We ran DFT (PBEsol) on SrBa3Ge2Se8 (space group Pm) and found that its unit-cell volume (14 atoms) is 412.3 Å³ and its volume per atom is 29.45 Å³.

We ran HSE06 hybrid DFT on NaCsTe (space group P-6m2) and found that its unit-cell volume is 130.3 Å³ and its number of atoms in the cell is 3.

We ran r2SCAN+rVV10 on MnZn5In11AlSn6Sb24 (space group P1) and found that its unit-cell volume is 1572 Å³, its number of formula units Z is 1 and its volume per atom is 32.75 Å³.

When B3 MgO is calculated with PET-OMat-S (machine-learned potential), the unit-cell volume is 98.30 Å³ and the number of formula units Z is 4.